Simulation summary

CoPtPd2Ni4 in P4mm, tetragonal by PET-OMat-S (machine-learned potential) → unit-cell volume (Z = 1) 101.1 Å³
Ti2N2O in I4/mmm by DFT (PBEsol) → unit cell volume (10 atoms) 139.5 Å³
CdHg3S4 in Pmm2, orthorhombic by Stillinger-Weber (force field) → unit cell volume 200.4 Å³, number of atoms in the cell 8, volume per atom 25.06 Å³
TiFe5O8 in R-3m, rhombohedral by PBE+U → unit-cell volume (hexagonal axes, 42 atoms) 472.9 Å³
BiGaO3 in R-3, rhombohedral by SevenNet-0+D3(BJ) (machine-learned potential) (remark: doubtful: it relaxed to a cell whose proportions differ from the given one's by over 8%) → volume of the conventional unit cell (hexagonal axes) 402.2 Å³, number of formula units Z 6
KNaCu2Te2 in P-3m1, trigonal by PET-OMAD-S (machine-learned potential) → volume of the unit cell 153.7 Å³, number of atoms in the cell 6
Mo2PSe2 in R-3m, rhombohedral by r²SCAN+rVV10 → volume of the unit cell (hexagonal axes, 15 atoms) 285.2 Å³
Nb2CuSi2 in Immm, orthorhombic by DFT (r2SCAN) → unit-cell volume 145.0 Å³, number of atoms in the cell 10